Computed values

crystal	symmetry	case	method	remark	electron band mass [m_e]
triclinic C<sub>18</sub>H<sub>32</sub>CuN<sub>2</sub>O<sub>8</sub>P<sub>2</sub>	P-1	-	r2SCAN+rVV10	-	28.00
Mg3ZnIn2P2N8	P1	-	PBEsol	-	0.28
monoclinic Si<sub>2</sub>HCl<sub>5</sub>	P2<sub>1</sub>/c	uniaxial [001] strain of +3.6%, laterally clamped	LDA	-	2.40
Ag4Ge2S4TeSe	Cm	-	PBEsol	-	0.07
monoclinic barium bismuth gallium oxide (BaBi<sub>2</sub>Ga<sub>2</sub>O<sub>7</sub>)	C2	-	r2SCAN	-	0.97
perovskite bismuth indate	Pna2<sub>1</sub>	-	PBEsol	-	0.91
SrCr2O4	Pmmn	-	r2SCAN+U	-	2.10
Tl2NiInF6	Fm-3m	-	r2SCAN+U	-	1.30
C8H7N3O4	P-1	-	r2SCAN+rVV10	-	5.70
triclinic C<sub>14</sub>H<sub>14</sub>N<sub>4</sub>O<sub>4</sub>	P-1	-	rVV10	doubtful	3.76
monoclinic cesium potassium bismuth oxide (CsK<sub>3</sub>Bi<sub>2</sub>O<sub>5</sub>)	Cm	-	r2SCAN	-	1.40
tetragonal ordered Mg<sub>0.5</sub>Zn<sub>0.5</sub>SiSb<sub>2</sub>	I-4	-	HSE06	-	0.17